Calculated properties

* ZnHgSi2P4 (I-4): HSE calculated VBM–CBM gap 2.20 eV
* LiS8 (P-1), at 4.5 GPa: SCAN+rVV10 calculated VBM–CBM gap 0.00 eV
* Ir4Ni (I4/m): HSE calculated VBM–CBM gap 0.00 eV
* BaY6Si3B6O24F2 (P3m1): HSE calculated VBM–CBM gap 7.06 eV
* La3ScAl2O9 (P-3m1): HSE calculated VBM–CBM gap 4.59 eV
* HfNi2Si2 (I4/mmm), -1% uniaxial strain along [110]: PBEsol+DMFT calculated VBM–CBM gap 0.00 eV
* Be4Se3O (P-43m), +2% uniaxial strain parallel to [110]: N12 calculated VBM–CBM gap 1.50 eV
* Hf2CCd (R3m), on the lattice of Hf2CSn: HSE calculated VBM–CBM gap 0.00 eV
* Hf3Ti3Fe4Ni2 (I4/mmm): r²SCAN+rVV10 calculated VBM–CBM gap 0.00 eV
* LaPd2Cd3 (P6/mmm): GGA-PBEsol calculated VBM–CBM gap 0.00 eV
* KCe2CuS4 (Cmcm): HSE calculated VBM–CBM gap 2.05 eV
* LiCe5S8 (I-4): HSE calculated VBM–CBM gap 2.77 eV
* Li6La4Se7 (R-3m): r²SCAN+rVV10 calculated VBM–CBM gap 0.00 eV
* Sc4RhPd2Au (10-10) (R-3m), 4.0 Å thick layer: r²SCAN calculated VBM–CBM gap 0.00 eV
* ordered Mg0.5Cd0.5Te (Pmc21): HSE calculated VBM–CBM gap 2.36 eV
* LiEuGdTe3 (C2/m): HSE calculated VBM–CBM gap 1.12 eV
* Ca2Gd3Bi3TeO13 (C2/m): HSE calculated VBM–CBM gap 2.43 eV
* LaIr2GaGe (P4/nmm): HSE calculated VBM–CBM gap 0.00 eV
* KRbMnF5 (Pmmm): CAM-B3LYP calculated VBM–CBM gap 6.48 eV
* C10H20O6 (P21): HSE calculated VBM–CBM gap 7.18 eV
* TlBiS2 (R-3m), on the r2SCAN+rVV10 structure: B3LYP calculated VBM–CBM gap 1.30 eV [lab value: band gap 0.4 eV]
* Ca4Pt4ZnCd (Pmmn), 2/2 SL: HSE calculated VBM–CBM gap 0.00 eV
* YMoPb (P4/nmm), on the lattice of YMoGe: r²SCAN calculated VBM–CBM gap 0.00 eV
* Au2RhIn (I-4m2): HSE calculated VBM–CBM gap 0.00 eV
* La2Y2O4I3Br (I4mm): DSH calculated VBM–CBM gap 5.52 eV
* Na2Pd(OH)6 (P-3): HSE calculated VBM–CBM gap 3.91 eV
* KTlS (P3m1), with the lattice vectors of RbTlS: HSE calculated VBM–CBM gap 2.11 eV
* SrIrCl6 (C2/m): HSE calculated VBM–CBM gap 1.15 eV
* Y5RhS4 (I4/mmm): r²SCAN calculated VBM–CBM gap 0.00 eV
* HfZr2Al (P4/mmm): HSE calculated VBM–CBM gap 0.00 eV
* K2Zn3SiAs4 (C222): G0W0 with spin-orbit coupling calculated VBM–CBM gap 1.17 eV
* Sr3HfMn2O9 (P-3m1): PBEsol+SOC calculated VBM–CBM gap 1.64 eV